PBE run on Ba2EuAu2 [P-3m1] finished: total magnetic moment per formula unit = 7.13 μB
r²SCAN+rVV10 run on Rh2RuTe6 [Pnnm] finished: total magnetic moment per formula unit = 0.00 μB
r2SCAN run on ScSiO3 [C2/c] finished: total magnetic moment per formula unit = 0.00 μB
PBE run on L12 FeNi3 [Pm-3m] finished: total magnetic moment per formula unit = 4.71 μB
r²SCAN+U run on Ca2AlMoO6 [P2_1/c] finished: total magnetic moment per formula unit = 1.0 μB
r²SCAN+rVV10 run on Li2Cd2PCl3 [P-4m2] finished: total magnetic moment per formula unit = 0.00 μB
r²SCAN+rVV10 run on Bi2MnSnS6 [P4_2/nnm] finished: total magnetic moment per formula unit = 0.00 μB
r²SCAN+U run on RbPu3O9 [P-1] finished: total magnetic moment per formula unit = 7.00 μB
r2SCAN run on Co7Ni [P-6m2] finished: total magnetic moment per formula unit = 13.13 μB
r2SCAN run on mercury pyroantimonate [Fd-3m] finished: total magnetic moment per formula unit = 0.00 μB
PBE run on LuNiSn [P-62m] finished: total magnetic moment per formula unit = 0.00 μB
r²SCAN+rVV10 run on TlBaSe2 [I-42m] finished: total magnetic moment per formula unit = 0.00 μB